| Crystal | Space group | Case | Method | Result |
|---|---|---|---|---|
| C14 ScRu2 | - | - | r2SCAN | vibrational entropy S_vib at T = 50 K 8.4 J/(mol K); vibrational entropy S_vib at T = 100 K 32.1 J/(mol K); vibrational entropy S_vib at T = 200 K 72.3 J/(mol K); vibrational entropy S_vib at T = 298 K 99.9 J/(mol K); vibrational entropy S_vib at T = 600 K 150.6 J/(mol K); vibrational entropy S_vib at T = 1000 K 188.4 J/(mol K) |
| CaLa4Fe | P21/m | - | r2SCAN | energy above the convex hull 164 meV per atom; cohesive energy of the solid 3.58 eV/atom; DOS at EF 0.95 per eV per atom; unrenormalised electronic heat capacity coefficient 13.50 mJ/(mol K²); density 5.10 g/cm³ |
| D019 Ni3In | - | (0001) slab, 4.2 Å thin film | PBEsol+DMFT | electronic specific heat coefficient 61.92 mJ/(mol K²) |
| PrRu2Ge2 | I4/mmm | - | r2SCAN | energy above the convex hull 0.0 meV per atom; DOS at EF 0.41 per eV per atom; unrenormalised electronic heat capacity coefficient 4.80 mJ/(mol K²); density 8.77 g/cm³ |
| AgCuIn2Te4 | I-42m | - | r2SCAN+rVV10 | Cv (T = 50 K) 98.4 J/(mol K); Cv (T = 100 K) 158.4 J/(mol K); Cv (T = 200 K) 187.2 J/(mol K); Cv (T = 298 K) 193.6 J/(mol K); Cv (T = 600 K) 198.4 J/(mol K); Cv (T = 1000 K) 199.2 J/(mol K) |
| KAg2IrCl6 | R-3 | - | r2SCAN+rVV10 | Cv (T = 50 K) 97 J/(mol K); Cv (T = 100 K) 166 J/(mol K); Cv (T = 200 K) 219 J/(mol K); Cv (T = 298 K) 235 J/(mol K); Cv (T = 600 K) 246 J/(mol K); Cv (T = 1000 K) 248 J/(mol K) |
| Rb3K5H8 | R-3m | - | r2SCAN | Cv (T = 50 K) 125 J/(mol K); Cv (T = 100 K) 181 J/(mol K); Cv (T = 200 K) 250 J/(mol K); Cv (T = 298 K) 304 J/(mol K); Cv (T = 600 K) 368 J/(mol K); Cv (T = 1000 K) 387 J/(mol K) |
| Cu2Au5In | I4/mmm | - | r2SCAN | energy above the convex hull 49 meV per atom; cohesive energy of the solid 3.47 eV/atom; DOS at EF 0.28 per eV per atom; unrenormalised electronic heat capacity coefficient 5.28 mJ/(mol K²); density 15.37 g/cm³; formation energy with SOC -0.062 eV/atom |